First-principles data

Formula, Space group, Method, Result
Mg2ScWO6, C2/m, r²SCAN, unit cell volume 221.5 Å³; number of atoms in the cell 20
tetragonal Sr2CaPbO, "P4/mmm, no. 123", PBE+D3(BJ), unit cell volume (Z = 1) 128.2 Å³
orthorhombic Mg2GeO4 (magnesium orthogermanate), "Imma, no. 74", rigid-ion Morse (force field), unit cell volume 294.3 Å³; number of atoms in the cell 28
Sr3PbO4, Amm2, rVV10, unit cell volume 283.8 Å³; number of atoms in the cell 16
orthorhombic Zr3Ni, "Cmcm, no. 63", revTPSS, unit cell volume 310.7 Å³; number of atoms in the cell 16
orthorhombic TaW2MoSi8, "Pmmm, no. 47", PET-OMat-S (machine-learned potential), unit cell volume 166.9 Å³; number of formula units Z 1
rhombohedral Bi2Cu2HgS5, "R3m, no. 160", r2SCAN+rVV10, unit cell volume (hexagonal axes) 667.8 Å³; number of atoms in the cell 30
orthorhombic LuNi, "Pnma, no. 62", r2SCAN0, unit cell volume (Z = 4) 148.5 Å³
cubic Rb4Br3Cl, "Im-3m, no. 229", PBEsol, unit cell volume 524.1 Å³; number of formula units Z 2; volume per atom 32.76 Å³
orthorhombic Ag3O2, "Immm, no. 71", r²SCAN, unit cell volume (Z = 2) 142.0 Å³; volume per atom 14.20 Å³
tetragonal Ti2AlCu, "P4/mmm, no. 123", EAM (force field), unit cell volume 64.08 Å³; number of formula units Z 1
rhombohedral Ba2NBr, "R-3m, no. 166", HSE06, "unit cell volume (hexagonal axes, Z = 3) 351.2 Å³"